{"compound": "O21 Pb4 Se6 V2", "space_group": "No. 43", "method": "r2SCAN+rVV10", "unit cell volume (Z = 8) [Å³]": 3876}